At the the study of a defect (r2SCAN+rVV10, along one configuration coordinate) level, a palladium dopant on a silver site (Pd(Ag)) in LaAg3Sb2S6 [R3, #146] shows an acceptor-related photoluminescence bandwidth (room temperature) of 0.46 eV and a total Huang-Rhys (HR) factor of the defect centre of 51.1. According to the study of a defect (r2SCAN, along one configuration coordinate), an arsenic dopant on a selenium site (As(Se)) in chalcopyrite CuBSe2 has an acceptor-related photoluminescence bandwidth (room temperature) of 0.16 eV. According to the study of a defect (r2SCAN+rVV10, along one configuration coordinate), C on N's site in GaAl2N3 [Cmc21] has an acceptor-related photoluminescence bandwidth (room temperature) of 0.56 eV and a total Huang-Rhys (HR) factor of the defect centre of 9.1.